crystal; space group; system; functional; remark; result
FeSO4; Pmn21; neutral O vacancy (site 2 of 3), 24-atom cell; r²SCAN+rVV10; not the ground state; computed gap between the highest occupied and lowest unoccupied levels 1.078 eV
triclinic NaAgHgSiSeTe3; P1; -; LDA; -; computed minimum direct band gap 0.461 eV
tetragonal DyFe4Al8; I4/mmm; -; r2SCAN; -; "Dy 5d PDOS per atom integrated over occupied states 2.5; band center ε_5d − E_F of occupied Dy states -2.60 eV; Fe 3d PDOS per atom integrated over occupied states 6.9; band center ε_3d − E_F of occupied Fe states -2.28 eV; Al 3p PDOS per atom integrated over occupied states 2.3; band center ε_3p − E_F of occupied Al states -3.82 eV"
Li3CeBi2Se6; C2/m; -; r2SCAN; -; electron band mass 1.80 m_0